First-principles data

[r2SCAN meta-GGA] W2CuAl4Si (space group P-4m2): ΔH_f = -0.10 eV per atom